Formula	Symmetry	Method	Remark	Result
Ge₃Pb₃C₂	R3m	BEEF-vdW	-	unit cell volume (hexagonal axes, Z = 3) 546.2 Å³
D022 Al₃Ti	I4/mmm	rev-vdW-DF2	-	unit cell volume 126.2 Å³; number of formula units Z 2
cubic BaSnO3	Pm-3m	AM05	-	unit cell volume 70.97 Å³; number of atoms in the cell 5; volume per atom 14.19 Å³
Cs₄AsI	P2₁/m	r2SCAN+rVV10	-	unit cell volume 563.4 Å³; number of atoms in the cell 12; volume per atom 46.95 Å³
In2Ga4P3As3	P3m1	PET-OMat-S (machine-learned potential)	-	unit cell volume (12 atoms) 290.0 Å³
LiNCO	R3̄	AM05	-	unit cell volume (hexagonal axes, 72 atoms) 1005 Å³
Bi₃LiSi₂O₉	P2₁/c	r2SCAN	-	unit cell volume 879.6 Å³; number of atoms in the cell 60
LiSrAl3N4	P-1	HSEsol	-	unit cell volume 404.3 Å³; number of formula units Z 4
hcp Co	P6₃/mmc	SCAN	-	unit cell volume (2 atoms) 20.88 Å³
Ge₃Si₄C₇	R3m	MACE-MPA-0 (machine-learned potential)	-	unit cell volume (hexagonal axes, Z = 3) 475.8 Å³
PbNi₃	Pm3̄m	PET-OMat-S (machine-learned potential)	-	unit cell volume 54.95 Å³; number of atoms in the cell 4
Ba₂RbSbO	P4/mmm	MACE-MPA-0+D3(BJ) (machine-learned potential)	-	unit cell volume (5 atoms) 156.5 Å³
AlCuTi₂	P3m1	r2SCAN	-	unit cell volume (Z = 1) 61.69 Å³; volume per atom 15.42 Å³
V2Ir	Fd-3m	MACE-MPA-0 (machine-learned potential)	-	unit cell volume (24 atoms) 321.4 Å³; volume per atom 13.39 Å³
Nb₂O₅	Cm	WC	-	unit cell volume (Z = 6) 534.3 Å³
ZnLa₆Mg	P4/mmm	PET-OMAD-S (machine-learned potential)	-	unit cell volume 240.7 Å³; number of atoms in the cell 8; volume per atom 30.09 Å³
PtSSe	P3m1	HSE06+D3(BJ)	doubtful: it relaxed to a cell whose proportions differ from the given one's by over 8%	unit cell volume (Z = 1) 53.65 Å³; volume per atom 17.88 Å³
AlIn₂PSb₂	I4̄m2	PET-MAD-S 1.6 (machine-learned potential)	-	unit cell volume (12 atoms) 358.4 Å³
Bi₂Te₃	R3̄c	MACE-MPA-0+D3(BJ) (machine-learned potential)	-	unit cell volume (hexagonal axes) 1099 Å³; number of formula units Z 6
KLaSn2O6	P4/mmm	LDA	-	unit cell volume (Z = 1) 130.2 Å³
FeTaAs	Pnma	PBE	-	unit cell volume 167.6 Å³; number of formula units Z 4
Ti₂Sc₄Fe₄Cu₈O₂₁	P1	r2SCAN+U	-	unit cell volume (39 atoms) 459.8 Å³
defect chalcopyrite Ga₂HgS₄	I4̄	PBEsol+D3	-	unit cell volume 303.7 Å³; number of atoms in the cell 14
Mo₂K₂O₇	Cmce	r2SCAN	-	unit cell volume (Z = 8) 1508 Å³
Zn₅Ag	I4/mcm	r2SCAN	-	unit cell volume 388.8 Å³; number of formula units Z 4; volume per atom 16.20 Å³
CoFe₃	Pmma	EAM (force field)	-	unit cell volume (Z = 2) 92.42 Å³
thiospinel Cr₂MnS₄	-	r2SCAN	-	unit cell volume (Z = 8) 1033 Å³
BaZrP2O8	P-3m1	PBEsol0	-	unit cell volume 177.3 Å³; number of formula units Z 1; volume per atom 14.78 Å³
Al₅PtCoTa	Pmm2	MACE-MPA-0 (machine-learned potential)	-	unit cell volume 115.5 Å³; number of formula units Z 1; volume per atom 14.43 Å³
AlGaYN₃	Imm2	MACE-MPA-0 (machine-learned potential)	-	unit cell volume (Z = 2) 134.8 Å³
Li15Au	P-6m2	r2SCAN	-	unit cell volume (16 atoms) 304.2 Å³
MoVN₂	P6₃/mmc	PET-OMat-S (machine-learned potential)	-	unit cell volume (8 atoms) 75.51 Å³